First-principles data

LaScAl6 (P-6m2)
functional: r2SCAN
E_hull: 99 meV per atom
E_coh per atom: 4.07 eV per atom
D(EF): 0.38 per eV per atom
Sommerfeld parameter γ from the bare DOS at EF: 7.28 mJ/(mol K²)
theoretical density: 3.61 g/cc

Ca3Hf2ZrN6 (C2/m)
functional: r2SCAN
CV at 50 K: 30 J/(mol K)
CV at 100 K: 92 J/(mol K)
CV at 200 K: 188 J/(mol K)
CV at 298 K: 236 J/(mol K)
CV at 600 K: 281 J/(mol K)
CV at 1000 K: 293 J/(mol K)

ZrRuRhPt (Pmmm)
functional: r2SCAN
E_hull: 58 meV per atom
E_coh per atom: 6.49 eV per atom
D(EF): 0.87 per eV per atom
Sommerfeld parameter γ from the bare DOS at EF: 8.16 mJ/(mol K²)
theoretical density: 13.15 g/cc
E_form (SOC): -0.707 eV per atom

Sr2CoRhSi2 (P-4m2)
functional: r2SCAN+rVV10
E_hull: 25 meV per atom
E_coh per atom: 4.66 eV per atom
D(EF): 0.45 per eV per atom
Sommerfeld parameter γ from the bare DOS at EF: 6.42 mJ/(mol K²)
theoretical density: 4.64 g/cc

TaZn5 (Cmmm), element: Zn
functional: r2SCAN, harmonic
band-edge frequency ratio f_upper/f_lower of the first phononic bandgap calculated with r2SCAN (1 if no gap exists): 1
zero-point vibrational energy (ZPVE) from the r2SCAN meta-GGA: 26.7 meV per atom
lattice vibrational entropy (r2SCAN, T = 298 K): 216.6 J/(mol K)
average vibrational frequency of Zn (r2SCAN): 146 cm⁻¹
zinc mean force constant ⟨F⟩ calculated with r2SCAN: 90 N/m
single-axis r.m.s. atomic displacement √⟨u²⟩ of Zn at T = 0 K (r2SCAN meta-GGA): 0.0448 angstrom

BaSrIn (I4mm)
functional: r2SCAN
E_hull: 37 meV per atom
E_coh per atom: 2.47 eV per atom
D(EF): 0.58 per eV per atom
Sommerfeld parameter γ from the bare DOS at EF: 4.11 mJ/(mol K²)
theoretical density: 4.23 g/cc

La2NiCuGe2 (P-6m2), -1% (0001) biaxial strain
functional: PBEsol+DMFT
electronic specific-heat coefficient γ: 5.754 mJ/(mol K²)

Ta2PtPd (Cmmm), +0.5% biaxial strain in the (001) plane
functional: PBEsol+DMFT
electronic specific-heat coefficient γ: 6.588 mJ/(mol K²)

Y2Ni4IrGa3 (P-4m2)
functional: r2SCAN
E_hull: 92 meV per atom
E_coh per atom: 4.79 eV per atom
D(EF): 0.77 per eV per atom
Sommerfeld parameter γ from the bare DOS at EF: 18.2 mJ/(mol K²)
theoretical density: 8.53 g/cc
E_form (SOC): -0.546 eV per atom

CuNi3O6 (Cmmm)
functional: r2SCAN+U
E_hull: 146 meV per atom
D(EF): 0.29 per eV per atom
Sommerfeld parameter γ from the bare DOS at EF: 6.9 mJ/(mol K²)
theoretical density: 5.88 g/cc

ScSb3Te6 (R-3m)
functional: r2SCAN+rVV10
CV at 50 K: 137 J/(mol K)
CV at 100 K: 207 J/(mol K)
CV at 200 K: 237 J/(mol K)
CV at 298 K: 244 J/(mol K)
CV at 600 K: 248 J/(mol K)
CV at 1000 K: 249 J/(mol K)

BaMgAu4Sn2 (R-3m)
functional: r2SCAN
E_hull: 84 meV per atom
E_coh per atom: 3.49 eV per atom
D(EF): 0.32 per eV per atom
Sommerfeld parameter γ from the bare DOS at EF: 6.00 mJ/(mol K²)
theoretical density: 10.46 g/cc
E_form (SOC): -0.492 eV per atom

Ca2PtAs2 (C2/m)
functional: r2SCAN
E_hull: 78 meV per atom
E_coh per atom: 4.25 eV per atom
D(EF): 0.31 per eV per atom
Sommerfeld parameter γ from the bare DOS at EF: 3.60 mJ/(mol K²)
theoretical density: 6.27 g/cc
E_form (SOC): -1.115 eV per atom

Cr2Ru3Ir3 (Pm)
functional: r2SCAN
E_hull: 17 meV per atom
E_coh per atom: 6.04 eV per atom
D(EF): 0.71 per eV per atom
Sommerfeld parameter γ from the bare DOS at EF: 13.36 mJ/(mol K²)
theoretical density: 15.02 g/cc
E_form (SOC): -0.142 eV per atom

HfPbO4 (Cmmm)
functional: PBEsol
lowest zone-center optical phonon frequency (negative if imaginary): 93.87 cm⁻¹
isotropically averaged linear thermal expansion coefficient (TEC) at room temperature: 3.162 ×10⁻⁶ K⁻¹
mean Gruneisen parameter ⟨γ⟩ (300 K): 0.657
isobaric heat capacity at room temperature: 119.52 J/(mol K)
298.15 K entropy: 135.24 J/(mol K)

Y3Al2 (P4_2/mnm)
functional: r2SCAN
isobaric heat capacity at room temperature: 123.0 J/(mol K)
specific heat (300 K): 0.383 J/g·K
electronic heat capacity: 3.0 J/(mol K)

Sc5Au3 (P6_3/mcm)
functional: r2SCAN
E_hull: 62 meV per atom
E_coh per atom: 4.49 eV per atom
D(EF): 1.31 per eV per atom
Sommerfeld parameter γ from the bare DOS at EF: 24.64 mJ/(mol K²)
theoretical density: 8.19 g/cc
E_form (SOC): -0.738 eV per atom

MgSn3Te4 (P4/mmm)
functional: r2SCAN+rVV10
E_hull: 32 meV per atom
E_coh per atom: 3.22 eV per atom
D(EF): 0.008 per eV per atom
Sommerfeld parameter γ from the bare DOS at EF: 0.16 mJ/(mol K²)
theoretical density: 6.06 g/cc
E_form (SOC): -0.425 eV per atom

Rh2Ni3 (R-3m), (10-11) surface, 4.5 Å film
functional: PBEsol+DMFT
electronic specific-heat coefficient γ: 61.70 mJ/(mol K²)

AuAl (Al → Pb substitution at 5 of 12 Al sites)
functional: r2SCAN
remark: it fails the test of stability
volume change on formation from the elements: 3.88 %
enthalpy of formation from the elements: -0.2239 eV/atom
energy with respect to the most stable combination of other phases: 0.0528 eV/atom

NiGe (P4/nmm)
functional: PBEsol+DMFT
electronic specific-heat coefficient γ: 1.652 mJ/(mol K²)

InNb4S8 (P6_3/mmc)
functional: r2SCAN
E_hull: 0.0 meV per atom
E_coh per atom: 5.19 eV per atom
D(EF): 0.30 per eV per atom
Sommerfeld parameter γ from the bare DOS at EF: 9.2 mJ/(mol K²)
theoretical density: 4.78 g/cc

Hf3Co5B2 (P4/mbm)
functional: r2SCAN
E_hull: 24 meV per atom
E_coh per atom: 5.99 eV per atom
D(EF): 0.28 per eV per atom
Sommerfeld parameter γ from the bare DOS at EF: 6.6 mJ/(mol K²)
theoretical density: 11.6 g/cc
E_form (SOC): -0.488 eV per atom

MgCoZn12 (C2/m)
functional: r2SCAN
E_hull: 35 meV per atom
E_coh per atom: 1.76 eV per atom
D(EF): 0.24 per eV per atom
Sommerfeld parameter γ from the bare DOS at EF: 8.0 mJ/(mol K²)
theoretical density: 7.23 g/cc

amorphous Ta50Bi26Nb24 oxide
functional: r2SCAN+rVV10
remark: a learned potential made the glass
S_vib at room temperature: 2.66 k_B per atom
ZPE: 67.1 meV per atom

PbSO3 (P2_1/m)
functional: r2SCAN
S_vib at 50 K: 21.5 J/(mol K)
S_vib at 100 K: 53.0 J/(mol K)
S_vib at 200 K: 100.5 J/(mol K)
S_vib at 298 K: 135.5 J/(mol K)
S_vib at 600 K: 208.0 J/(mol K)
S_vib at 1000 K: 268.0 J/(mol K)

MgZn2Te3 (Cc)
functional: r2SCAN+rVV10, harmonic
max. phonon freq. (r2SCAN): 276 cm⁻¹
lattice vibrational entropy (r2SCAN, T = 298 K): 239.4 J/(mol K)
most negative vibrational frequency with the r2SCAN meta-GGA (0 if all frequencies are real): 0 cm⁻¹
single-axis r.m.s. atomic displacement √⟨u²⟩ of Te at T = 0 K (r2SCAN meta-GGA): 0.041 angstrom
average vibrational frequency of Te (r2SCAN): 109 cm⁻¹
tellurium mean force constant ⟨F⟩ calculated with r2SCAN: 114 N/m

non-crystalline aluminum silicon tellurium oxide (Al0.21Si0.1Te0.69O1.895)
functional: r2SCAN+rVV10
remark: a learned potential made the glass
S_vib at room temperature: 2.56 k_B per atom
ZPE: 71.3 meV per atom

VSn2TaTe7Se (Pm), external pressure of 2 GPa
functional: PBEsol+DMFT
electronic specific-heat coefficient γ: 14.54 mJ/(mol K²)

Au10In3 with Pt on 2 of 20 Au sites and Al on 1 of 6 In sites
functional: r2SCAN
volume change on formation from the elements: -6.05 %
enthalpy of formation from the elements: -0.176 eV/atom
energy with respect to the most stable combination of other phases: 0.045 eV/atom

PdPt2Cu5 (I4/mmm)
functional: r2SCAN
E_hull: 17 meV per atom
E_coh per atom: 4.51 eV per atom
D(EF): 0.28 per eV per atom
Sommerfeld parameter γ from the bare DOS at EF: 5.20 mJ/(mol K²)
theoretical density: 13.06 g/cc
E_form (SOC): -0.131 eV per atom

Co2AuCu2In (P3m1), external pressure of 4 GPa
functional: PBEsol+DMFT
electronic specific-heat coefficient γ: 44.100 mJ/(mol K²)